Task: estimate the r²SCAN result for Ag3O8C2 [P21/c].
Answer: separation of the two highest valence bands in the VBM spin channel 0.00 eV

Q: What does r²SCAN give for Pt2Al [Pnma]?
A: The mean net atomic charge of Pt from Bader analysis is -1.11 e and the mean net atomic charge of Al from Bader analysis is 2.22 e.

Task: estimate the r²SCAN result for Ga10Ba3GeO20 [C2/m].
Answer: electron–LO-phonon coupling constant αe 2.16, polaron binding energy E_pol (electron) 109 meV, m*_pol (electron) 0.50 m₀, hole polaron coupling constant (Froehlich alpha) 8.66 and mean longitudinal optical phonon energy 49 meV

Task: estimate the r²SCAN result for CaY4Si3O13 [P63].
Answer: static dielectric constant ε0 16

Q: What does r²SCAN give for Ca3Cu3(AsO4)4 [P21/c]?
A: The single-crystal elastic constant C11 is 108 GPa, the single-crystal elastic constant C12 is 25.6 GPa, the single-crystal elastic constant C13 is 46.4 GPa, the single-crystal elastic constant C22 is 98.6 GPa, the single-crystal elastic constant C23 is 47.1 GPa and the single-crystal elastic constant C33 is 157 GPa.

Task: estimate the r²SCAN result for AlPtPdSc [F-43m].
Answer: 3d-projected electron count per Sc site in the occupied bands 1.8, occupied Sc 3d band centre relative to EF -3.09 eV, 4d-projected electron count per Pd site in the occupied bands 9.3, occupied Pd 4d band centre relative to EF -3.66 eV, 5d-projected electron count per Pt site in the occupied bands 9.0 and occupied Pt 5d band centre relative to EF -3.95 eV

Task: estimate the the study of a defect in DD-RSH-CAM (with r2SCAN+rVV10's lattice and size correction) result for an interstitial H atom (H_i) in MgAs2O6 [P-31m].
Answer: Hi donor transition level below the CBM, calculated with DD-RSH-CAM 1.34 eV, DD-RSH-CAM acceptor transition level of the defect relative to the valence band maximum 6.14 eV, deepest defect level from the nearest band edge (DD-RSH-CAM) 1.34 eV and E_f(H_i⁺) at the VBM (DD-RSH-CAM, relative to H2 gas) -3.93 eV

Q: What does r²SCAN give for Ag3PdSc10 [P63/mmc]?
A: The electronic DOS at the Fermi energy is 0.51 per eV per atom.

Task: estimate the r²SCAN result for Zn3Mg2Se5 [I-4m2].
Answer: hole effective mass mh* harmonically averaged over directions 0.398 m₀

Task: estimate the r²SCAN result for Au8Ag3Cu2 [P2/m].
Answer: PDOS(EF) of copper 3d orbitals per eV per atom of Cu 0.10, PDOS(EF) of silver 4d orbitals per eV per atom of Ag 0.045 and PDOS(EF) of gold 5d orbitals per eV per atom of Au 0.070

Q: What does PET-OMAD-S (machine-learned potential) give for VTi2N3 [P21/m]?
A: The lowest zone-center optical phonon frequency (negative if imaginary) is 111.3 cm^-1.

Q: What does HSE give for Mg2ScPaN4 [P2/m]?
A: The theoretical direct band gap is 3.18 eV, the theoretical Eg (with SOC) is 2.32 eV and the theoretical minimum vertical band gap in the presence of SOC is 3.17 eV.

Task: estimate the r²SCAN result for Sr4Pt3Si [Pmm2].
Answer: 5d-projected electron count per Pt site in the occupied bands 9.4, occupied Pt 5d band centre relative to EF -2.80 eV, 3p-projected electron count per Si site in the occupied bands 3.6 and occupied Si 3p band centre relative to EF -2.32 eV

Q: What does r²SCAN give for Nb3Si2 [P4/mbm]?
A: The average on-site harmonic force constant for niobium is 201 N/m and the average on-site harmonic force constant for silicon is 215 N/m.

Q: What does r²SCAN give for In4Y4La3 [Immm]?
A: The plasma frequency ωp is 1.67 eV, the √⟨v_F²⟩ is 2.31 ×10⁵ m/s, the product of electrical resistivity ρ and carrier mean free path λ is 43.3 ×10⁻¹⁶ Ω m², the smallest principal plasma frequency is 1.34 eV, the Drude plasma energy (maximum over directions) is 2.01 eV and the ρλ product along the best axis is 30.9 ×10⁻¹⁶ Ω m².

Task: estimate the r²SCAN result for IrNi4Ti [C2/m].
Answer: average volume per atom 12 Å^3/atom

Q: What does r2SCAN+rVV10 give for CuSbS3 [Cc]?
A: The average volume per atom is 23 Å^3/atom.

Task: estimate the r²SCAN result for NpPb3Li2S6 [C2/m].
Answer: ΔE_hull 15 meV per atom, E_coh 3.98 eV per atom, ρ 6.22 g/cm³ and formation enthalpy with spin-orbit coupling -1.108 eV per atom

Q: What does r²SCAN give for AuIrCa2 [P4/mmm]?
A: The ρλ along the worst axis is 21.9 ×10⁻¹⁶ Ω m².

Task: estimate the r²SCAN result for Sc2ZnGa3 [P3m1].
Answer: interband contribution to ε2 at 0.5 eV 23, interband contribution to ε2 at 0.75 eV 17, interband contribution to ε2 at 1 eV 26, interband contribution to ε2 at 1.25 eV 38, interband contribution to ε2 at 1.5 eV 32 and interband contribution to ε2 at 2 eV 24

Task: estimate the r2SCAN with HSE06 band edges result for F on O's site in CaGa2O4 [Pna21] (site 4a at 0.09 0.13 0.52).
Answer: number of unpaired electrons in the +1 charge state 0.00, number of unpaired electrons in the 0 charge state 1 and number of unpaired electrons in the -1 charge state 0.00

Task: estimate the HSE result for NiAu3 [P4/mmm].
Answer: average DOS within approximately ±0.2 eV of the Fermi level 0.313 states/eV per atom and mean carrier speed at the Fermi energy 8.337 10⁵ m/s

Q: What does r2SCAN with HSE06 band edges give for an O vacancy (V_O) in antiperovskite SnCa3O (under the most favorable growth conditions for the defect) (remark: further charges may be stable)?
A: The formation energy in the +1 charge state with the Fermi level at the valence band maximum is 0.39 eV and the formation energy in the 0 charge state with the Fermi level at the valence band maximum is 0.38 eV.

Q: What does HSE give for GaSbTa2O8 [P2]?
A: The max. Γ phonon freq. (computed cell) is 862.4 cm^-1.